Formula, Space group, Case, Functional, Remark, Result
"glassy SiO2–B2O3 (91.9 mol% SiO2, 8.1 mol% B2O3)", -, -, r2SCAN+rVV10, a learned potential made the glass, longitudinal wave velocity 5.36 km s⁻¹; shear wave velocity 3.22 km s⁻¹
Au3Ge2Sn2, "C2/m, monoclinic", -, DFT (r2SCAN), -, mean atoms-in-molecules (AIM) basin volume for Au 24.4 Å3; mean atoms-in-molecules (AIM) basin volume for Sn 21.7 Å3; mean atoms-in-molecules (AIM) basin volume for Ge 18.1 Å3
Pb4Se5Tl, "I4/m, tetragonal", -, DFT (r2SCAN), -, enthalpy of formation -0.59 eV per atom
IrSnZr, "P-62c, hexagonal", -, "r2SCAN+rVV10, corrected for spin-orbit coupling", -, enthalpy of formation -0.84 eV per atom
GaIrV6, "Amm2, orthorhombic", -, DFT (r2SCAN), -, spectral extent of optical hyperbolicity 0.00 eV; mean imaginary dielectric constant ε₂ due to interband transitions at wavelengths of 800 to 2500 nm 66
F5GaSr, "C2/c, monoclinic", -, HSE06+BSE, -, binding energy of the lowest zero-momentum exciton 2.092 eV; lowest bright exciton energy 6.462 eV; n at 589 nm including e–h interaction 1.474
Ba2Cu3O6Sr, "P4/mmm, tetragonal", -, DFT (r2SCAN), -, enthalpy of formation -1.86 eV per atom
Sn4ZrS4Se6, P3m1, -, PET-OMAD-S+D3(BJ) (machine-learned potential), -, wavenumber of the lowest-lying optical phonon at the Brillouin zone centre (negative if imaginary) 18.49 cm^-1
NaLiNi(PO4)F, P21/c, -, r2SCAN+U, -, magnetization 0.25 T
Sr2MgP2, Cmc21, -, r2SCAN + SOC, -, "undoped conductivity σ along lattice vector a divided by scattering time τ at 900 K 0.00046 ×10¹⁸ per Ω m s; undoped electrical conductivity over relaxation time along the b axis at 900 K 0.00012 ×10¹⁸ per Ω m s; conductivity-to-relaxation-time ratio (undoped, c direction, 900 K) 0.00014 ×10¹⁸ per Ω m s"
BiC2SbZr4, "P-6m2, hexagonal", -, DFT (r2SCAN), -, enthalpy of formation -0.83 eV per atom
Cu2GeS2Se2Zn, "Pmn21, orthorhombic", Cr-on-Zn substitution (CrZn), r2SCAN with HSE06 band edges, further charges may be stable, zero-phonon line for electron capture in charge state +1 0.85 eV; relaxation energy for electron capture in charge state +1 0.11 eV; luminescence band maximum for radiative capture of an electron by the defect with charge +1 0.75 eV; luminescence band width at 300 K for capture of an electron by the defect with charge +1 0.18 eV
SrCu2(BO3)2 (SCBO), "I-42m, tetragonal", -, DFT (r2SCAN), -, distance between the nearest boron and oxygen atoms 1.36 Å; distance between the nearest copper and oxygen atoms 1.92 Å; distance between the nearest strontium and oxygen atoms 2.61 Å
brownmillerite GaMnO5Sr2, -, -, r2SCAN + SOC, -, magneto-crystalline anisotropy energy density K_MCA 0.90 MJ/m³; anisotropy energy E_ani 0.68 meV per magnetic atom
PdSc6Te2, "P-62m, hexagonal", -, DFT (r2SCAN), -, distance between the nearest scandium and palladium atoms 2.70 Å; distance between the nearest scandium and tellurium atoms 3.00 Å
K2N3, Fdd2, -, r2SCAN+rVV10, -, enthalpy of formation -0.12 eV per atom